First-principles data

orthorhombic Al2Fe3 (space group Fdd2, No. 43), -2.4% biaxial strain in (010), no Poisson relaxation / PET-OMat-S (machine-learned potential) / energy relative to the unstrained cell: 15.64 meV/atom / mean in-plane stress, positive in tension: -8.843 GPa
LiNp2MoO8 (space group Cmmm) / r²SCAN / distance to the next valence band of its spin: 0.00 eV